DFT results

## cubic TiCo₄Al in F4̄3m, cubic
r2SCAN results
bare conduction-electron plasma energy Ep: 3.29 eV
lowest plasmon energy: 16.61 eV
plasmonic figure of merit −ε′/ε″ at 633 nm: 0.26
solar-weighted absorptance of an optically thick sample: 36 %
visible light transmission (VLT) through a 10 nm film: 20 %
average imaginary part of the interband relative permittivity (800–2500 nm): 58

## orthorhombic Y₃Mg₉Rh₂ in Immm, orthorhombic
r2SCAN results
bare conduction-electron plasma energy Ep: 3.05 eV
minimum unscreened plasma energy over polarizations: 2.91 eV
lowest plasmon energy: 11.57 eV
plasmonic figure of merit −ε′/ε″ at 633 nm: 0.70
solar-weighted absorptance of an optically thick sample: 33 %
visible light transmission (VLT) through a 10 nm film: 34 %

## trigonal CoCuSb₂ in P3̄m1, trigonal
r2SCAN results
bare conduction-electron plasma energy Ep: 5.39 eV
minimum unscreened plasma energy over polarizations: 4.21 eV
lowest plasmon energy: 16.96 eV
plasmonic figure of merit −ε′/ε″ at 633 nm: 0.24
solar-weighted absorptance of an optically thick sample: 40 %
visible light transmission (VLT) through a 10 nm film: 26 %

## orthorhombic YMg₃Ga₂ in Immm, orthorhombic
r2SCAN results
bare conduction-electron plasma energy Ep: 2.56 eV
minimum unscreened plasma energy over polarizations: 2.49 eV
lowest plasmon energy: 12.92 eV
plasmonic figure of merit −ε′/ε″ at 633 nm: 0.04
solar-weighted absorptance of an optically thick sample: 39 %
visible light transmission (VLT) through a 10 nm film: 16 %